Calculated properties

RuGe2 (C2/m) was studied in r²SCAN, where its 11 component of the elastic stiffness tensor in Voigt notation equals 411 GPa, its 12 component of the elastic stiffness tensor in Voigt notation equals 87.2 GPa, its 13 component of the elastic stiffness tensor in Voigt notation equals 82.4 GPa, its 22 component of the elastic stiffness tensor in Voigt notation equals 209 GPa, its 23 component of the elastic stiffness tensor in Voigt notation equals 84.2 GPa and its 33 component of the elastic stiffness tensor in Voigt notation equals 275 GPa. Within r²SCAN, CrMnNi₂ (I4/mmm, #139) is found to have a 11 component of the elastic stiffness tensor in Voigt notation of 227 GPa, a 12 component of the elastic stiffness tensor in Voigt notation of 109 GPa, a 13 component of the elastic stiffness tensor in Voigt notation of 123 GPa, a 33 component of the elastic stiffness tensor in Voigt notation of 280 GPa, a 44 component of the elastic stiffness tensor in Voigt notation of 146 GPa and a 66 component of the elastic stiffness tensor in Voigt notation of 130 GPa. Within r2SCAN+rVV10, C12H10MnN4O10 (C2/c) is found to have a 44 component of the elastic stiffness tensor in Voigt notation of 17.2 GPa, a 55 component of the elastic stiffness tensor in Voigt notation of 19.4 GPa, a 66 component of the elastic stiffness tensor in Voigt notation of 16.6 GPa, a 15 component of the elastic stiffness tensor in Voigt notation of 6.2 GPa, a 25 component of the elastic stiffness tensor in Voigt notation of -4.4 GPa and a 35 component of the elastic stiffness tensor in Voigt notation of 9.6 GPa. NbPdGa (I4mm, #107) was studied in r²SCAN, where its 11 component of the elastic stiffness tensor in Voigt notation equals 267 GPa, its 12 component of the elastic stiffness tensor in Voigt notation equals 134 GPa, its 13 component of the elastic stiffness tensor in Voigt notation equals 148 GPa, its 33 component of the elastic stiffness tensor in Voigt notation equals 254 GPa, its 44 component of the elastic stiffness tensor in Voigt notation equals 107 GPa and its 66 component of the elastic stiffness tensor in Voigt notation equals 56.3 GPa. Within r²SCAN, MgZn₂As₂ (P3̄m1, #164) is found to have a 11 component of the elastic stiffness tensor in Voigt notation of 139 GPa, a 12 component of the elastic stiffness tensor in Voigt notation of 49.1 GPa, a 13 component of the elastic stiffness tensor in Voigt notation of 30.9 GPa, a 33 component of the elastic stiffness tensor in Voigt notation of 131 GPa, a 44 component of the elastic stiffness tensor in Voigt notation of 24.2 GPa and a 14 component of the elastic stiffness tensor in Voigt notation of -6.2 GPa. Hf₃Rh₂Cu (P4/mmm, #123) was studied in r²SCAN, where its 11 component of the elastic stiffness tensor in Voigt notation equals 208 GPa, its 12 component of the elastic stiffness tensor in Voigt notation equals 175 GPa, its 13 component of the elastic stiffness tensor in Voigt notation equals 136 GPa, its 33 component of the elastic stiffness tensor in Voigt notation equals 233 GPa, its 44 component of the elastic stiffness tensor in Voigt notation equals 57.8 GPa and its 66 component of the elastic stiffness tensor in Voigt notation equals 61.8 GPa. Sr2MgPt2Sn3 (Cm) was studied in r²SCAN, where its 44 component of the elastic stiffness tensor in Voigt notation equals 57.8 GPa, its 55 component of the elastic stiffness tensor in Voigt notation equals 31.4 GPa, its 66 component of the elastic stiffness tensor in Voigt notation equals 30.7 GPa, its 15 component of the elastic stiffness tensor in Voigt notation equals -2.6 GPa, its 25 component of the elastic stiffness tensor in Voigt notation equals 5.1 GPa and its 35 component of the elastic stiffness tensor in Voigt notation equals -0.8 GPa. USb₂O₆ (C2/m, #12) was studied in r2SCAN+rVV10, where its 44 component of the elastic stiffness tensor in Voigt notation equals 34.4 GPa, its 55 component of the elastic stiffness tensor in Voigt notation equals 33.8 GPa, its 66 component of the elastic stiffness tensor in Voigt notation equals 72.1 GPa, its 15 component of the elastic stiffness tensor in Voigt notation equals -9.5 GPa, its 25 component of the elastic stiffness tensor in Voigt notation equals 5.1 GPa and its 35 component of the elastic stiffness tensor in Voigt notation equals 14.9 GPa. Within r²SCAN, Ru₃AuAl₄ (Pmmm, #47) is found to have a 44 component of the elastic stiffness tensor in Voigt notation of 131 GPa, a 55 component of the elastic stiffness tensor in Voigt notation of 114 GPa and a 66 component of the elastic stiffness tensor in Voigt notation of 123 GPa. SrIn₃Al (I4mm, #107) was studied in r²SCAN, where its 11 component of the elastic stiffness tensor in Voigt notation equals 60.6 GPa, its 12 component of the elastic stiffness tensor in Voigt notation equals 44.7 GPa, its 13 component of the elastic stiffness tensor in Voigt notation equals 25.8 GPa, its 33 component of the elastic stiffness tensor in Voigt notation equals 98.6 GPa, its 44 component of the elastic stiffness tensor in Voigt notation equals 18.9 GPa and its 66 component of the elastic stiffness tensor in Voigt notation equals 19.1 GPa. Within r2SCAN+rVV10, PdVTe4 (Cm) is found to have a 46 component of the elastic stiffness tensor in Voigt notation of -11.6 GPa. Within r²SCAN, K₂ZnP₄O₁₂ (Cc, #9) is found to have a 46 component of the elastic stiffness tensor in Voigt notation of 2.3 GPa. Hf2FeIr (Fm-3m) was studied in r²SCAN, where its 11 component of the elastic stiffness tensor in Voigt notation equals 294 GPa, its 12 component of the elastic stiffness tensor in Voigt notation equals 134 GPa and its 44 component of the elastic stiffness tensor in Voigt notation equals 71.5 GPa. Within r²SCAN, Ca₂Cu₃Ge₂ (C2/m, #12) is found to have a 11 component of the elastic stiffness tensor in Voigt notation of 130 GPa, a 12 component of the elastic stiffness tensor in Voigt notation of 48.2 GPa, a 13 component of the elastic stiffness tensor in Voigt notation of 32.6 GPa, a 22 component of the elastic stiffness tensor in Voigt notation of 147 GPa, a 23 component of the elastic stiffness tensor in Voigt notation of 43.3 GPa and a 33 component of the elastic stiffness tensor in Voigt notation of 121 GPa. PbGeS₃ (P2₁/c, #14) was studied in r2SCAN+rVV10, where its 44 component of the elastic stiffness tensor in Voigt notation equals 23.9 GPa, its 55 component of the elastic stiffness tensor in Voigt notation equals 20.9 GPa, its 66 component of the elastic stiffness tensor in Voigt notation equals 17.3 GPa, its 15 component of the elastic stiffness tensor in Voigt notation equals -1.4 GPa, its 25 component of the elastic stiffness tensor in Voigt notation equals -0.4 GPa and its 35 component of the elastic stiffness tensor in Voigt notation equals -7.9 GPa. Ta11Ru (Immm) was studied in r²SCAN, where its 11 component of the elastic stiffness tensor in Voigt notation equals 308 GPa, its 12 component of the elastic stiffness tensor in Voigt notation equals 167 GPa, its 13 component of the elastic stiffness tensor in Voigt notation equals 171 GPa, its 22 component of the elastic stiffness tensor in Voigt notation equals 298 GPa, its 23 component of the elastic stiffness tensor in Voigt notation equals 169 GPa and its 33 component of the elastic stiffness tensor in Voigt notation equals 299 GPa.